Within r²SCAN, Y2FeNiC in P4/mmm, No. 123 is found to have an ε2^inter(0.5 eV) of 39, an ε2^inter(0.75 eV) of 29, an ε2^inter(1 eV) of 25, an ε2^inter(1.25 eV) of 22, an ε2^inter(1.5 eV) of 18 and an ε2^inter(2 eV) of 17. Within r2SCAN+rVV10, C3H8NNaO6S in P2_1/c, No. 14 is found to have a mean Bader charge on sodium atoms of 0.91 e, a mean Bader charge on carbon atoms of 0.64 e, a mean Bader charge on oxygen atoms of -1.35 e, a mean Bader charge on nitrogen atoms of -1.18 e, a mean Bader charge on hydrogen atoms of 0.39 e and a mean Bader charge on sulfur atoms of 3.38 e. Within r2SCAN+rVV10, TlPrTe2 in R-3m, No. 166 is found to have a D_calc of 6.82 g/cm³ and an E_compound − E_competing phases of -25 meV/atom. Experiment gives it a density of 6.76 g/cm³ (α-NaFeO2 type, X-ray density). A (103) slab of PbFCl-type praseodymium oxide chloride (outermost layer Cl, subsurface PrO, from the bulk band edges) was studied in r²SCAN (remark: 4f levels left out), where its E_vac − E_VBM equals 6.5 eV. Y2W2Si2C in C2/m, No. 12 was studied in r²SCAN, where its plasma energy equals 2.59 eV, its RMS Fermi velocity equals 4.11 ×10⁵ m/s, its ρλ equals 33.7 ×10⁻¹⁶ Ω m², its plasma frequency along the direction where it is lowest equals 2.38 eV, its maximum Drude plasma frequency equals 2.75 eV and its ρλ product along the best axis equals 29.4 ×10⁻¹⁶ Ω m². A Ni atom occupying a Ga lattice site in AgGaTeSe in Cc, No. 9 was studied in r2SCAN+rVV10 with HSE06 band edges, where its unpaired electron count at charge 0 equals 3 and its unpaired electron count at charge -1 equals 2. Within r²SCAN, YAc3O6 in R-3 is found to have an occupation n_4d per Y atom of 1.2, an occupied Y 4d band center relative to the valence band maximum of -1.70 eV, an occupation n_6d per Ac atom of 1.1, an occupied Ac 6d band center relative to the valence band maximum of -1.64 eV, an occupation n_5f per Ac atom of 0.4 and an occupied Ac 5f band center relative to the valence band maximum of -1.15 eV. Within HSE06, the (110) surface of Rb3BiSe3 in P213 (ending in Se over Rb, from the bulk band edges) is found to have a surface electron affinity (EA) of 2.4 eV. Within r²SCAN, a (110) slab of Ba3SnO4 in P2_1/c, No. 14 is found to have a γ_surf of 0.5 J m⁻². Hf6NiAl2 in P-62m, No. 189 was studied in PBEsol, where its formation energy per atom equals -0.3 eV/atom. Ag2NiF4 in Pbam, No. 55 (at 300 K) was studied in r2SCAN+U, where its force from third-order IFCs as % of that from second-order IFCs at classical thermal displacements equals 26, its percentage contribution of four-phonon processes to the scattering of heat-carrying phonons equals 25 and its wave-like tunneling share of κL in percent equals 25. BiMnCl6 in C2, No. 5 was studied in r2SCAN+U+rVV10, where its depth of the other spin channel's band edge below the valence band maximum equals 0.33 eV and its energy of the other spin channel's band edge above the conduction band minimum equals 2.74 eV.